{"formula": "NiMo2O6", "sg": "Pbcn", "xc": "r2SCAN+U", "total magnetization [μB per formula unit]": 0.00}
{"formula": "CsMgSb", "sg": "P63/mmc", "xc": "r2SCAN+rVV10", "total magnetization [μB per formula unit]": 0.00}
{"formula": "Ac2Th2O6Te", "sg": "I4/mmm", "xc": "r²SCAN", "total magnetization [μB per formula unit]": 0.00}
{"formula": "Na2NbSe3 (sodium niobium selenide)", "sg": "C2/m", "xc": "r2SCAN+rVV10", "total magnetization [μB per formula unit]": 0.00}